Calculated properties

When electrons in Zn2TiO4 [Imma] is calculated with HSE06 + SOC, the 300 K Seebeck coefficient when doped to 1e+18 carriers per cubic centimeter is -501 μV/K, the 300 K Seebeck coefficient when doped to 1e+19 carriers per cubic centimeter is -306 μV/K, the 300 K Seebeck coefficient when doped to 1e+20 carriers per cubic centimeter is -134 μV/K and the 300 K Seebeck coefficient when doped to 1e+21 carriers per cubic centimeter is -53 μV/K.
We ran HSE06 + SOC on conduction electrons in molybdenum difluoride dioxide [Pmc2_1] and found that its 300 K Seebeck coefficient when doped to 1e+18 carriers per cubic centimeter is -609 μV/K, its 300 K Seebeck coefficient when doped to 1e+19 carriers per cubic centimeter is -411 μV/K, its 300 K Seebeck coefficient when doped to 1e+20 carriers per cubic centimeter is -215 μV/K and its 300 K Seebeck coefficient when doped to 1e+21 carriers per cubic centimeter is -44 μV/K.
When hole-type charge carriers in SbTe [P-3m1] is calculated with HSE06 + SOC, the 300 K Seebeck coefficient when doped to 1e+18 carriers per cubic centimeter is 82 μV/K, the 300 K Seebeck coefficient when doped to 1e+19 carriers per cubic centimeter is 89 μV/K and the 300 K Seebeck coefficient when doped to 1e+20 carriers per cubic centimeter is 55 μV/K.
We ran r²SCAN + SOC on hole-type charge carriers in bismuth trifluoride [Pnma] and found that its 300 K Seebeck coefficient when doped to 1e+18 carriers per cubic centimeter is 742 μV/K, its 300 K Seebeck coefficient when doped to 1e+19 carriers per cubic centimeter is 544 μV/K, its 300 K Seebeck coefficient when doped to 1e+20 carriers per cubic centimeter is 345 μV/K and its 300 K Seebeck coefficient when doped to 1e+21 carriers per cubic centimeter is 149 μV/K.
We ran r²SCAN + SOC on conduction electrons in Zn5Rh8B4 [Cmmm] (remark: The undoped crystal's own electrons and holes change the coefficient by 10 μV/K or more up to 10²¹ per cm³ at 300 K, up to 10²¹ at 600 K and up to 10²¹ at 900 K, and the second set's often at heavier doping and lower temperature too. Those values, of which some even have their sign reversed, hang on the overlap, and on giving electrons and holes the same relaxation time. r2SCAN can close a real gap) and found that its 300 K Seebeck coefficient when doped to 1e+18 carriers per cubic centimeter is 3 μV/K, its 300 K Seebeck coefficient when doped to 1e+19 carriers per cubic centimeter is 3 μV/K, its 300 K Seebeck coefficient when doped to 1e+20 carriers per cubic centimeter is 4 μV/K and its 300 K Seebeck coefficient when doped to 1e+21 carriers per cubic centimeter is 5 μV/K.
When hole-type charge carriers in AlHg2AgSe4 [I-42m] is calculated with HSE06 + SOC, the 300 K Seebeck coefficient when doped to 1e+18 carriers per cubic centimeter is 563 μV/K, the 300 K Seebeck coefficient when doped to 1e+19 carriers per cubic centimeter is 368 μV/K, the 300 K Seebeck coefficient when doped to 1e+20 carriers per cubic centimeter is 188 μV/K and the 300 K Seebeck coefficient when doped to 1e+21 carriers per cubic centimeter is 78 μV/K.
When conduction electrons in hexagonal molybdenum ditelluride is calculated with HSE06 + SOC, the 300 K Seebeck coefficient when doped to 1e+18 carriers per cubic centimeter is -569 μV/K, the 300 K Seebeck coefficient when doped to 1e+19 carriers per cubic centimeter is -372 μV/K, the 300 K Seebeck coefficient when doped to 1e+20 carriers per cubic centimeter is -189 μV/K and the 300 K Seebeck coefficient when doped to 1e+21 carriers per cubic centimeter is -69 μV/K.
We ran HSE06 + SOC on conduction electrons in SnYF7 [P2_1/c] and found that its 300 K Seebeck coefficient when doped to 1e+18 carriers per cubic centimeter is -458 μV/K, its 300 K Seebeck coefficient when doped to 1e+19 carriers per cubic centimeter is -263 μV/K and its 300 K Seebeck coefficient when doped to 1e+20 carriers per cubic centimeter is -100 μV/K.
When conduction electrons in ordered ZrSe0.5S1.5 [C2/m] is calculated with r²SCAN + SOC (remark: The undoped crystal's own electrons and holes change the coefficient by 10 μV/K or more up to 10¹⁸ per cm³ at 900 K, and the second set's often at heavier doping and lower temperature too. Those values hang on the gap, and on giving electrons and holes the same relaxation time. r2SCAN usually makes a gap too narrow. HSE06 gives these bands a gap of 1.26 eV), the 300 K Seebeck coefficient when doped to 1e+18 carriers per cubic centimeter is -536 μV/K, the 300 K Seebeck coefficient when doped to 1e+19 carriers per cubic centimeter is -340 μV/K, the 300 K Seebeck coefficient when doped to 1e+20 carriers per cubic centimeter is -164 μV/K and the 300 K Seebeck coefficient when doped to 1e+21 carriers per cubic centimeter is -45 μV/K.
We ran r²SCAN + SOC on hole-type charge carriers in ordered CuInTe0.5S1.5 [C2] (remark: The undoped crystal's own electrons and holes change the coefficient by 10 μV/K or more up to 10¹⁹ per cm³ at 600 K and up to 10²⁰ at 900 K, and the second set's often at heavier doping and lower temperature too. Those values, of which some even have their sign reversed, hang on the gap, and on giving electrons and holes the same relaxation time. r2SCAN usually makes a gap too narrow. HSE06 gives these bands a gap of 1.01 eV) and found that its 300 K Seebeck coefficient when doped to 1e+18 carriers per cubic centimeter is 565 μV/K, its 300 K Seebeck coefficient when doped to 1e+19 carriers per cubic centimeter is 372 μV/K, its 300 K Seebeck coefficient when doped to 1e+20 carriers per cubic centimeter is 200 μV/K and its 300 K Seebeck coefficient when doped to 1e+21 carriers per cubic centimeter is 79 μV/K.
We ran r²SCAN + SOC on conduction electrons in V2Ca2BaO8 [R-3] (remark: The electrons are so heavy that they may hop rather than move in bands, which the calculation assumes) and found that its 300 K Seebeck coefficient when doped to 1e+18 carriers per cubic centimeter is -776 μV/K, its 300 K Seebeck coefficient when doped to 1e+19 carriers per cubic centimeter is -578 μV/K, its 300 K Seebeck coefficient when doped to 1e+20 carriers per cubic centimeter is -380 μV/K and its 300 K Seebeck coefficient when doped to 1e+21 carriers per cubic centimeter is -182 μV/K.
We ran HSE06 + SOC on conduction electrons in double perovskite strontium aluminum tantalate and found that its 300 K Seebeck coefficient when doped to 1e+18 carriers per cubic centimeter is -548 μV/K, its 300 K Seebeck coefficient when doped to 1e+19 carriers per cubic centimeter is -352 μV/K, its 300 K Seebeck coefficient when doped to 1e+20 carriers per cubic centimeter is -170 μV/K and its 300 K Seebeck coefficient when doped to 1e+21 carriers per cubic centimeter is -59 μV/K.
We ran r²SCAN + SOC on conduction electrons in hafnium oxysulfide [P2_13] and found that its 300 K Seebeck coefficient when doped to 1e+18 carriers per cubic centimeter is -616 μV/K, its 300 K Seebeck coefficient when doped to 1e+19 carriers per cubic centimeter is -418 μV/K, its 300 K Seebeck coefficient when doped to 1e+20 carriers per cubic centimeter is -231 μV/K and its 300 K Seebeck coefficient when doped to 1e+21 carriers per cubic centimeter is -89 μV/K.
We ran HSE06 + SOC on conduction electrons in BiLa3O6 [R-3] (remark: The electrons are so heavy that they may hop rather than move in bands, which the calculation assumes) and found that its 300 K Seebeck coefficient when doped to 1e+18 carriers per cubic centimeter is -746 μV/K, its 300 K Seebeck coefficient when doped to 1e+19 carriers per cubic centimeter is -547 μV/K, its 300 K Seebeck coefficient when doped to 1e+20 carriers per cubic centimeter is -348 μV/K and its 300 K Seebeck coefficient when doped to 1e+21 carriers per cubic centimeter is -140 μV/K.
We ran HSE06 + SOC on holes in K3SiTe3 [C2/m] and found that its 300 K Seebeck coefficient when doped to 1e+18 carriers per cubic centimeter is 499 μV/K, its 300 K Seebeck coefficient when doped to 1e+19 carriers per cubic centimeter is 304 μV/K, its 300 K Seebeck coefficient when doped to 1e+20 carriers per cubic centimeter is 133 μV/K and its 300 K Seebeck coefficient when doped to 1e+21 carriers per cubic centimeter is 40 μV/K.
We ran r²SCAN + SOC on conduction electrons in BiCuSr [P6_3/mmc] (remark: The undoped crystal's own electrons and holes change the coefficient by 10 μV/K or more up to 10²⁰ per cm³ at 300 K, up to 10²¹ at 600 K and up to 10²¹ at 900 K, and the second set's often at heavier doping and lower temperature too. Those values hang on the overlap, and on giving electrons and holes the same relaxation time. r2SCAN can close a real gap) and found that its 300 K Seebeck coefficient when doped to 1e+18 carriers per cubic centimeter is -30 μV/K, its 300 K Seebeck coefficient when doped to 1e+19 carriers per cubic centimeter is -41 μV/K, its 300 K Seebeck coefficient when doped to 1e+20 carriers per cubic centimeter is -92 μV/K and its 300 K Seebeck coefficient when doped to 1e+21 carriers per cubic centimeter is -80 μV/K.